| crystal | space group | method | remark | result |
|---|---|---|---|---|
| orthorhombic SrTa2O6 | No. 55 | r2SCAN meta-GGA | - | total spin moment 0.00 μB/formula unit |
| monoclinic CuPS | No. 8 | HSEsol | - | magnetic moment per formula unit 0.00 μB |
| cubic W2MnRu | No. 225 | HSE12 | doubtful: the cell isn't fully relaxed; another spin order may be lower | total magnetic moment per formula unit 3.18 μB |
| tetragonal LaPdSbO | No. 129 | r2SCAN meta-GGA | - | magnetic moment 0.00 μB/formula unit |
| K2Li2UTe4 | C2/m | r2SCAN+rVV10 | - | total magnetic moment per formula unit 0.00 μ_B |
| VSnSe4 | P-3m1 | rev-vdW-DF2 | another spin order may be lower | total spin moment 1.10 μB/formula unit |
| rhombohedral EuTa4C3N2 | No. 166 | r2SCAN meta-GGA | - | net magnetic moment 0.00 μB per formula unit |
| monoclinic Ta2VRu3 | No. 12 | DFT (PBE) | - | total spin moment per formula unit 0.00 μB |
| tetragonal Cr3Si4 | No. 139 | r2SCAN meta-GGA | - | net moment 0.00 μB/formula unit |
| Li2Pt3P | P4132 | r2SCAN meta-GGA | - | total magnetic moment 0.00 μB per formula unit |
| CrVO4-type VPO4 | Cmcm | HSE06 hybrid DFT | - | magnetic moment 0.00 μB per formula unit |
| monoclinic CuAl2Ge2As5 | No. 5 | r2SCAN+rVV10 | - | total spin moment 0.00 μB/formula unit |